Computed values

Within DFT-r2SCAN, ZnHfN2 [No. 122] is found to have a unit cell volume (16 atoms) of 214.8 Å³.
Within DFT-PBEsol, BaTl5 [No. 191] is found to have a volume of the conventional unit cell of 193.9 Å³ and a number of atoms in the cell of 6.
rhombohedral KNbO3 [R3m] was studied in SevenNet-0+D3(BJ) (machine-learned potential), where its cell volume (hexagonal axes, Z = 3) equals 200.2 Å³.
Within DFT-r2SCAN, Mn2FeB2 [No. 65] is found to have a unit cell volume (10 atoms) of 90.60 Å³.
B2PAs [No. 122] was studied in Hartree-Fock, where its unit cell volume equals 205.4 Å³ and its number of atoms in the cell equals 16.
Within DFT-PBEsol, BaAu2GeS2Se2 [No. 18] is found to have a conventional cell volume of 408.2 Å³ and a number of formula units Z of 2.
SrGeP2 [No. 122] was studied in DFT-PBEsol, where its volume of the conventional unit cell equals 376.2 Å³ and its number of formula units Z equals 4.
Within DFT-PBE, Sc2AlN3 [Immm] is found to have a volume of the conventional unit cell (12 atoms) of 126.6 Å³ and a volume per atom of 10.55 Å³.